Simulation summary

Task: estimate the DFT-r2SCAN result for Hf2SnB (P63/mmc, no. 194).
Answer: states at the Fermi level per eV per atom of its element (Hf 5d) 0.37, states at the Fermi level per eV per atom of its element (Sn 5s) 0.018, states at the Fermi level per eV per atom of its element (Sn 5p) 0.15 and states at the Fermi level per eV per atom of its element (B 2p) 0.049

Task: estimate the r2SCAN+rVV10 result for SiO(SO3) (Pnma).
Answer: formation energy -1.97 eV/atom

Q: What does r2SCAN+rVV10 give for Sr4GaP4 (P42/nmc)?
A: The bulk modulus is 52 GPa.

Task: estimate the DFT-r2SCAN result for Ca2IrZnN (P4/mmm, no. 123).
Answer: resistivity times mean free path along worst axis 21.8 ×10⁻¹⁶ Ω m²

Task: estimate the DFT-PBEsol result for Hf2NbAlC4 (Pmmm, no. 47).
Answer: volume 11.4 Å³/atom

Q: What does DFT-r2SCAN give for La2Co2Si (C2/c)?
A: The elastic constant (C46) is 7.6 GPa.

Task: estimate the r2SCAN with HSE06 band edges result for a bismuth monovacancy in Bi10O12(SeO4)3 (C2, no. 5) (on the 4c site with fractional coordinates (0.24, 0.5, 0.82)).
Answer: zero phonon line (electron capture at charge +1) 2.18 eV, relaxation energy (electron capture at charge +1) 1.43 eV, mean phonon energy (electron capture at charge +1) 83 meV and classical barrier to nonradiative capture (electron capture at charge +1) 0.10 eV

Task: estimate the DFT-PBEsol result for Ba2Bi2O2S3 (C2/m) (-2.25% biaxial strain in the (100) plane).
Answer: lowest optical phonon at the zone centre (negative if imaginary) 52.10 cm⁻¹, mean electronic relative permittivity 8.064 and long-wavelength refractive index (mean over directions) 2.840

Task: estimate the DFT-r2SCAN result for CaAl12O19 (P63mc) (at 300 K).
Answer: frequency below which heat is carried in 100 nm grains (50%) 234 cm-1 and frequency below which heat is carried in 100 nm grains (90%) 490 cm-1

Task: estimate the r2SCAN+D3(BJ) result for copper at the palladium position (next to 4 Ag and 8 Pd) in Pd4Ag (C2/m, no. 12) (1 of 28 replaced) (remark: doubtful: it includes the strain energy of another functional's geometry).
Answer: substitution energy -0.12 eV

Task: estimate the PET-OMat-S (machine-learned potential) result for Co2PdSi2 (P3m1, no. 156).
Answer: lowest optical phonon at the zone centre (negative if imaginary) 85.05 cm⁻¹

Task: estimate the DFT-PBEsol result for Pd4AuSn (C2/m, no. 12) (uniaxial [001] strain of +1.5%) (remark: without LO-TO splitting).
Answer: highest zone-center phonon frequency 204 cm-1

Q: What does DFT-r2SCAN give for GdZnGe (P63/mmc)?
A: The largest spin moment within a sphere is 7.12 μB and the best other order less best altermagnet is -2.0 meV per magnetic atom.

Task: estimate the DFT-r2SCAN result for BaNiS2 (Cmcm, no. 63).
Answer: energy above hull 23 meV/atom, cohesive energy 4.58 eV/atom and density 4.50 g/cm³
Measurements on BaNiS2 (tetragonal, P4/nmm) find a density of 4.93 g/cm³ (single crystal, from cell volume, X-ray).

Q: What does DFT-r2SCAN give for the (213) surface of AgZn2AlO4 (I-42m) (remark: may be polar)?
A: The surface energy is 1.23 J/m2.

Task: estimate the DFT-r2SCAN result for Y2TcAl3 (P63/mmc).
Answer: density 5.05 g/cm³, energy above competing phases -43 meV/atom, cohesive energy 4.77 eV/atom and states at Fermi level 0.49 per eV per atom

Q: What does DFT-r2SCAN give for CaNi3Si2 (P6/mmm)?
A: The formation energy is -0.59 eV/atom.

Q: What does TASK give for Mg4TeSe2S (P-4m2, no. 115)?
A: The calculated excess of the least direct gap over the band gap in TASK is 0.20 eV.

Task: estimate the r2SCAN0 result for Mg2Cd2ZnTe5 (Imm2).
Answer: onset of strong absorption (10 per μm) 3.960 eV, reflectance at 589 nm 17.61 %, refractive index at 589 nm 2.446, extinction coefficient at 589 nm 0.000, refractive index at 193 nm 2.664 and extinction coefficient at 193 nm 2.212

Q: What does r2SCAN+rVV10 give for Sr3NiO4 (Pm-3m, no. 221) (lattice fixed to that of Sr3PbO4)?
A: The net magnetic moment is 0.25 μB/atom.

Task: estimate the r2SCAN and r2SCAN+rVV10 result for MgCl2·H2O (Pnma, no. 62).
Answer: electronic permittivity 2.57, ionic permittivity 3.20, refractive index 1.60, birefringence 0.028, reflectance below the gap 0.054 and electronic polarisability 7.35 Å³ per formula unit

Task: estimate the DFT-PBEsol result for Sr2ZrPbO6 (P21/c, no. 14).
Answer: mean electronic relative permittivity 5.106 and long-wavelength refractive index (mean over directions) 2.260

Task: estimate the DFT-r2SCAN result for AgMgInF6 (P42nm).
Answer: volume 13.9 Å³/atom

Q: What does WC give for Cs2Zn2AsP (P-3m1, no. 164) (superlattice with a 2 + 2 repeat) (remark: doubtful: it includes the strain energy of another functional's geometry)?
A: The formation energy is -0.42 eV/atom.